First-principles data

1. BrLi$_4$N in No. 166: r2SCAN energy above the hull (EAH) 9 meV atom⁻¹, cohesive energy per atom 2.96 eV/atom, crystallographic density D$_x$ 2.47 g/cm3
2. In$_2$NiO$_8$Pu in No. 12: r²SCAN+U energy above the hull (EAH) 120 meV atom⁻¹, crystallographic density D$_x$ 7.26 g/cm3, ΔE$_f$ with SOC -1.867 eV/atom
3. Co3(P2O7)2 in P21/c: r²SCAN+U energy above the hull (EAH) 42 meV atom⁻¹, crystallographic density D$_x$ 3.57 g/cm3
4. C$_4$N$_6$Ni in No. 136: r2SCAN energy above the hull (EAH) 323 meV atom⁻¹, cohesive energy per atom 5.49 eV/atom, crystallographic density D$_x$ 1.96 g/cm3